First-principles data

compound  symmetry  case  functional  remark  result  experiment
Al2Se5  #12  freestanding sheet, 4-layer slab  HSE06+D3  -  mean distance to the nearest neighbour 2.404 Å; height between the outermost atoms 22.77 Å; mean spacing of the layers 6.431 Å  -
CsHSe  #11  -  r²SCAN  -  lowest optical phonon at the zone centre (negative if imaginary) 20.39 cm⁻¹; mean electronic relative permittivity 2.845; long-wavelength refractive index (mean over directions) 1.687  -
Sr2PdSn6  #164  -  r²SCAN  -  bulk modulus 50 GPa  -
CsGaSe3  #14  -  r²SCAN+rVV10  -  electron density of states mass 1.4 m_e; effective density of conduction states at 300 K 4.3e+19 per cm³; distance to the next conduction band 0.07 eV; hole mass 1.6 m_e; hole density of states mass 2.1 m_e; effective density of valence states at 300 K 7.8e+19 per cm³  -
Cd(0001) on Pd2Si(11−21) (Fe2P structure)  -  -  r²SCAN+rVV10  -  work of separation 1.77 J/m²; work of adhesion (at most twice the metal's surface energy) 0.92 J/m²; contact angle 0 degrees; spacing 2.14 Å  -
CrIr2  #189  -  HSE  -  density of states within about 0.4 eV of the Fermi level 0.698 states/eV per atom  -
diamond (100)/RhSn2 interface  -  -  r²SCAN  -  interface energy 4.35 J/m²  -
ZB indium(III) phosphide  -  -  r²SCAN  -  density 4.70 g/cm³; energy above competing phases -281 meV/atom; cohesive energy 3.27 eV/atom  density = 4.79 g/cm³ (theoretical density), cohesive energy = 155 kcal/mol (four-coordinate structure)
TaNi2Ga  #123  -  PET-OMat-S (machine-learned potential)  -  bulk modulus 180 GPa  -
CaPd4Zn2Ga  #166  -  r²SCAN  -  reflectance (450 nm) 47 %; reflectance (550 nm) 56 %; reflectance (633 nm) 65 %; reflectance (650 nm) 66 %  -
Ag4Au3In  #12  -  r²SCAN  -  permittivity at 633 nm (ε1) -18; permittivity at 633 nm (ε2) 6.5  -
C12H12Br4O2  #15  -  r²SCAN+rVV10  -  distance to the next valence band 0.21 eV  -
ordered HgSe0.125Te0.875  #160  -  Stillinger-Weber (force field)  without LO-TO splitting  highest zone-center phonon frequency 200 cm-1  -
Cr2Rh3  #139  +6.75% [110]/[001] shear strain  DFT-LDA  -  density of states within about 0.2 eV of the Fermi level 1.028 states/eV per atom  -
Sr7Mn6O19  C2/m  -  r²SCAN  -  volume 12.2 Å³/atom  -
Cr2SnTe5  #194  -  r²SCAN+rVV10  -  largest atomic moment 3.36 μB; magnetisation 0.00 T; size of the spin polarisation at Fermi level 0.00 %; lead of parallel spins over the best other order -11 meV per magnetic atom  -